{"formula": "RbPdScCl6", "sg": "P312, no. 149", "xc": "r2SCAN+rVV10", "magnetization [T]": 0.089}
{"formula": "Ni21B6Sb2", "sg": "Fm-3m, no. 225", "xc": "DFT-r2SCAN", "magnetization [T]": 0.059, "spin polarization ratio at the Fermi level [%]": -24}
{"formula": "RbPdNp2S4", "sg": "Cmcm", "xc": "DFT-r2SCAN", "magnetization [T]": 0.41, "spin polarization ratio at the Fermi level [%]": 68}
{"formula": "NaSrFeF6", "sg": "P212121, no. 19", "xc": "r2SCAN+U", "magnetization [T]": 0.45}
{"formula": "NaTlPuF6", "sg": "P-31c, no. 163", "xc": "r2SCAN+U", "magnetization [T]": 0.26}
{"formula": "C8H12Cu2O8P2", "sg": "P21/c, no. 14", "xc": "r2SCAN+rVV10", "magnetization [T]": 0.040}
{"formula": "Fe7Ir", "sg": "I4/mmm, no. 139", "xc": "DFT-r2SCAN", "magnetization [T]": 2.39, "spin polarization ratio at the Fermi level [%]": -58}
{"formula": "Pd2Pt9Cu", "sg": "P4/mmm", "xc": "DFT-r2SCAN", "magnetization [T]": 0.042, "spin polarization ratio at the Fermi level [%]": -11}
{"formula": "K4Pa3NpN8", "sg": "R-3m, no. 166", "xc": "DFT-r2SCAN", "magnetization [T]": 0.082}
{"formula": "V12AlSb3", "sg": "Pmmm, no. 47", "xc": "DFT-r2SCAN", "magnetization [T]": 0.047, "spin polarization ratio at the Fermi level [%]": -19}
{"formula": "Tl4PuSe4", "sg": "C2/m, no. 12", "xc": "r2SCAN+rVV10", "magnetization [T]": 0.17}
{"formula": "KMgPu2Cl8", "sg": "P2/m, no. 10", "xc": "r2SCAN+rVV10", "magnetization [T]": 0.38, "spin polarization ratio at the Fermi level [%]": 100}
{"formula": "Th6Mn23-type Y6Fe23", "xc": "DFT-r2SCAN", "magnetization [T]": 1.43, "spin polarization ratio at the Fermi level [%]": -9, "experimental value": "saturation moment per atom = 1.57 μB (Th6Mn23 type, powder, 4.2 K, Faraday magnetometry)"}
{"formula": "Ti3SeCl7", "sg": "P3, no. 143", "xc": "r2SCAN+U+rVV10", "magnetization [T]": 0.13}
{"formula": "Sc9Zr4Al11", "sg": "Cmmm, no. 65", "xc": "DFT-r2SCAN", "magnetization [T]": 0.017, "spin polarization ratio at the Fermi level [%]": -2}
{"formula": "Ba2AgF6", "sg": "Cmce", "xc": "DFT-r2SCAN", "magnetization [T]": 0.079}
{"formula": "Ni4Pd15Au", "sg": "P4/mmm, no. 123", "xc": "DFT-r2SCAN", "magnetization [T]": 0.36, "spin polarization ratio at the Fermi level [%]": -54}
{"formula": "Na3Ni2SnO6", "sg": "P-1, no. 2", "xc": "r2SCAN+U", "magnetization [T]": 0.27}
{"formula": "Y4Ag3", "sg": "I4/mmm", "xc": "DFT-r2SCAN", "magnetization [T]": 0.16, "spin polarization ratio at the Fermi level [%]": 22}
{"formula": "Na3LuF7", "sg": "Cm, no. 8", "xc": "DFT-r2SCAN", "magnetization [T]": 0.078, "spin polarization ratio at the Fermi level [%]": -99}
{"formula": "CeTiO3Cl", "sg": "C2/m, no. 12", "xc": "r2SCAN+U", "magnetization [T]": 0.12}
{"formula": "KEuBr3", "sg": "Cmcm, no. 63", "xc": "r2SCAN+rVV10", "magnetization [T]": 0.48}
{"formula": "La6Sn2Si", "sg": "Amm2", "xc": "DFT-r2SCAN", "magnetization [T]": 0.035, "spin polarization ratio at the Fermi level [%]": 22}
{"formula": "Mn3Ni20P6", "sg": "Fm-3m, no. 225", "xc": "DFT-r2SCAN", "magnetization [T]": 0.52, "spin polarization ratio at the Fermi level [%]": 1}